Simulation summary

r2SCAN+rVV10 run on amorphous Si35Ge29Se36 (remark: a learned potential made the glass) finished: vibrational entropy at 300 K = 3.81 k_B per atom, zero-point energy = 40.0 meV/atom
DFT (r2SCAN) run on cubic CuGaIr2 in #225 finished: energy above hull = 75 meV/atom, cohesive energy = 5.41 eV/atom, states at Fermi level = 0.90 per eV per atom, unenhanced Sommerfeld coefficient = 8.52 mJ/(mol K²), density = 16.14 g/cm³, formation energy with spin-orbit coupling = -0.146 eV/atom
DFT (r2SCAN) run on Ba4MgSn3O12 in Im-3m finished: energy above hull = 85 meV/atom, cohesive energy = 5.06 eV/atom, states at Fermi level = 0.51 per eV per atom, unenhanced Sommerfeld coefficient = 24.2 mJ/(mol K²), density = 6.56 g/cm³, formation energy with spin-orbit coupling = -2.369 eV/atom
PBEsol+DMFT run on Ta3NbHf2C6 in P3m1 finished: electronic heat capacity coefficient γ = 7.91 mJ/(mol K²)
DFT (r2SCAN) run on rhombohedral Al3La4Zn in #166 finished: energy above hull = 65 meV/atom, cohesive energy = 3.86 eV/atom, states at Fermi level = 0.65 per eV per atom, unenhanced Sommerfeld coefficient = 12.32 mJ/(mol K²), density = 5.29 g/cm³
DFT (r2SCAN) run on tetragonal Cu5Mg4Sc in #123 finished: energy above hull = 65 meV/atom, cohesive energy = 3.13 eV/atom, states at Fermi level = 0.37 per eV per atom, unenhanced Sommerfeld coefficient = 8.8 mJ/(mol K²), density = 4.89 g/cm³
PBEsol+DMFT run on trigonal CrKO6Te in #149, pressurized to 5 GPa finished: electronic heat capacity coefficient γ = 42.822 mJ/(mol K²)
DFT (r2SCAN) run on rhombohedral Cr3NbS8 in #166 finished: energy above hull = 111 meV/atom, cohesive energy = 4.24 eV/atom, states at Fermi level = 0.55 per eV per atom, unenhanced Sommerfeld coefficient = 15.5 mJ/(mol K²), density = 3.71 g/cm³
PBEsol+DMFT run on Ti2VSi2 in P4/mbm finished: electronic heat capacity coefficient γ = 7.750 mJ/(mol K²)
DFT (r2SCAN) run on hexagonal In2Pd3Sr in #194 finished: energy above hull = 64 meV/atom, cohesive energy = 3.80 eV/atom, states at Fermi level = 0.43 per eV per atom, unenhanced Sommerfeld coefficient = 6.12 mJ/(mol K²), density = 8.31 g/cm³
r2SCAN, harmonic run on tetragonal ordered Mg0.4Cd0.6Se in #119 finished: ratio of the lowest phonon gap's upper edge to its lower (1 if there is no gap) by r2SCAN = 1.26, zero-point energy by r2SCAN = 27.7 meV per atom, vibrational entropy at 298 K by r2SCAN = 78.4 J/(mol K)
DFT (r2SCAN) run on Ca12Au6Al in Im-3 finished: energy above hull = 84 meV/atom, cohesive energy = 3.14 eV/atom, states at Fermi level = 0.75 per eV per atom, unenhanced Sommerfeld coefficient = 33.4 mJ/(mol K²), density = 4.99 g/cm³, formation energy with spin-orbit coupling = -0.559 eV/atom
r2SCAN, harmonic, at constant volume run on monoclinic Ba2S4Sn in #14 finished: harmonic heat capacity at 298 K by r2SCAN = 163.1 J/(mol K)
PBEsol+DMFT run on orthorhombic OTi2Zn in #63 finished: electronic heat capacity coefficient γ = 10.704 mJ/(mol K²)
DFT (r2SCAN) run on triclinic Co4Ni7Pt in #2 finished: energy above hull = 23 meV/atom, cohesive energy = 4.79 eV/atom, states at Fermi level = 0.84 per eV per atom, unenhanced Sommerfeld coefficient = 23.6 mJ/(mol K²), density = 10.52 g/cm³, formation energy with spin-orbit coupling = -0.024 eV/atom
DFT (r2SCAN) run on tetragonal B2Ir5Mg2Si in #127 finished: energy above hull = 0.0 meV/atom, cohesive energy = 6.26 eV/atom, states at Fermi level = 0.12 per eV per atom, unenhanced Sommerfeld coefficient = 2.7 mJ/(mol K²), density = 13.95 g/cm³, formation energy with spin-orbit coupling = -0.628 eV/atom
DFT (r2SCAN) run on triclinic ordered Ag2Ga0.5Al0.5 in #2 finished: energy above hull = 48 meV/atom, cohesive energy = 2.99 eV/atom, states at Fermi level = 0.25 per eV per atom, unenhanced Sommerfeld coefficient = 1.77 mJ/(mol K²), density = 8.76 g/cm³
r2SCAN+rVV10 run on Bi2SbTe3 in P-3m1 finished: energy above hull = 58 meV/atom, cohesive energy = 2.73 eV/atom, states at Fermi level = 0.03 per eV per atom, unenhanced Sommerfeld coefficient = 0.36 mJ/(mol K²), density = 7.51 g/cm³, formation energy with spin-orbit coupling = -0.136 eV/atom
DFT (r2SCAN) run on Y6CoAl2 in Imm2 finished: energy above hull = 40 meV/atom, cohesive energy = 4.30 eV/atom, states at Fermi level = 0.49 per eV per atom, unenhanced Sommerfeld coefficient = 10.44 mJ/(mol K²), density = 4.51 g/cm³
PBEsol+DMFT run on Rh7Co2 in P-31m, (0001) surface, 12.8 Å film (remark: not the ground state) finished: electronic heat capacity coefficient γ = 84.510 mJ/(mol K²)
DFT (r2SCAN) run on tetragonal Mo2TaV5 in #139 finished: energy above hull = 87 meV/atom, cohesive energy = 5.36 eV/atom, states at Fermi level = 1.02 per eV per atom, unenhanced Sommerfeld coefficient = 19.28 mJ/(mol K²), density = 8.98 g/cm³, formation energy with spin-orbit coupling = -0.044 eV/atom
r2SCAN+rVV10 run on amorphous (ZrO2)0.55(TiO2)0.45 (remark: a learned potential made the glass) finished: vibrational entropy at 300 K = 2.13 k_B per atom, zero-point energy = 71.7 meV/atom
PBEsol+DMFT run on tetragonal GaNi6Ta in #123 finished: electronic heat capacity coefficient γ = 3.784 mJ/(mol K²)
DFT (r2SCAN) run on NbV2Ga2 in P4/mbm finished: energy above hull = 98 meV/atom, cohesive energy = 4.54 eV/atom, states at Fermi level = 0.44 per eV per atom, unenhanced Sommerfeld coefficient = 5.25 mJ/(mol K²), density = 7.38 g/cm³
DFT (r2SCAN) run on monoclinic AlPd2Zn3 in #15 finished: energy above hull = 58 meV/atom, cohesive energy = 3.20 eV/atom, states at Fermi level = 0.23 per eV per atom, unenhanced Sommerfeld coefficient = 3.24 mJ/(mol K²), density = 8.61 g/cm³
DFT (r2SCAN) run on tetragonal CaIn2PdPt in #129 finished: energy above hull = 67 meV/atom, cohesive energy = 4.06 eV/atom, states at Fermi level = 0.46 per eV per atom, unenhanced Sommerfeld coefficient = 5.35 mJ/(mol K²), density = 8.62 g/cm³, formation energy with spin-orbit coupling = -0.714 eV/atom
DFT (r2SCAN) run on rhombohedral Ho3Pt4 in #148 (remark: 4f levels left out) finished: energy above hull = 0.0 meV/atom, states at Fermi level = 0.33 per eV per atom, unenhanced Sommerfeld coefficient = 5.39 mJ/(mol K²), density = 15.13 g/cm³, formation energy with spin-orbit coupling = -1.340 eV/atom
DFT (r2SCAN) run on Heusler GeMnRh2 in #225 finished: isochoric heat capacity (50 K) = 22.8 J/(mol K), isochoric heat capacity (100 K) = 60.8 J/(mol K), isochoric heat capacity (200 K) = 86.8 J/(mol K), isochoric heat capacity (298 K) = 93.6 J/(mol K), isochoric heat capacity (600 K) = 98.0 J/(mol K), isochoric heat capacity (1000 K) = 99.2 J/(mol K)
DFT (r2SCAN) run on monoclinic Ce6N5 in #12 finished: energy above hull = 38 meV/atom, cohesive energy = 5.85 eV/atom, states at Fermi level = 0.97 per eV per atom, unenhanced Sommerfeld coefficient = 25.1 mJ/(mol K²), density = 7.64 g/cm³
DFT (r2SCAN) run on monoclinic O6Re2Sb in #15 finished: energy above hull = 0.0 meV/atom, cohesive energy = 5.47 eV/atom, states at Fermi level = 0.24 per eV per atom, unenhanced Sommerfeld coefficient = 5.22 mJ/(mol K²), density = 9.01 g/cm³, formation energy with spin-orbit coupling = -1.603 eV/atom
PET-OMAD-S (machine-learned potential) run on ZrPd2Cd in Fm-3m finished: lowest optical phonon at the zone centre (negative if imaginary) = 102.2 cm⁻¹, mean linear thermal expansion coefficient at 300 K = 12.83 10⁻⁶/K, mean Grüneisen parameter at 300 K = 2.381, heat capacity at constant pressure at 300 K = 99.28 J/(mol K), entropy at 298.15 K = 162.16 J/(mol K)
r2SCAN+U run on rhombohedral FeNi2O6Sb in #146 finished: isochoric heat capacity (50 K) = 16 J/(mol K), isochoric heat capacity (100 K) = 64 J/(mol K), isochoric heat capacity (200 K) = 145 J/(mol K), isochoric heat capacity (298 K) = 188 J/(mol K), isochoric heat capacity (600 K) = 231 J/(mol K), isochoric heat capacity (1000 K) = 242 J/(mol K)